DFT results

Compound	Space group	Functional	Remark	Result
AlB5N6	Amm2, No. 38	GFN1-xTB (tight binding)	doubtful: it relaxed to a cell whose proportions differ from the given one's by over 8%	volume of the conventional unit cell (24 atoms) 263.8 Å³; volume per atom 10.99 Å³
CdZn7Se8	F-43m, No. 216	r²SCAN	-	volume of the conventional unit cell 1502 Å³; number of formula units Z 4
Cu5ScO4	Pmma, No. 51	r²SCAN	-	volume of the conventional unit cell (Z = 6) 798.0 Å³
β-cristobalite silica	I-42d, No. 122	GGA-PBEsol	-	volume of the conventional unit cell 184.0 Å³; number of atoms in the cell 12
Ti8Ta4PtAu11C8	R-3m, No. 166	r²SCAN	-	volume of the conventional unit cell (hexagonal axes, 96 atoms) 1361 Å³; volume per atom 14.18 Å³
CrSnO4	Cmmm, No. 65	PET-OMat-S (machine-learned potential)	-	volume of the conventional unit cell 135.1 Å³; number of atoms in the cell 12
TiMo3S4Se4	Pmm2, No. 25	rev-vdW-DF2	-	volume of the conventional unit cell (Z = 1) 232.0 Å³
rock salt thulium arsenide	Fm-3m, No. 225	HSE	-	volume of the conventional unit cell 187.4 Å³; number of formula units Z 4; volume per atom 23.42 Å³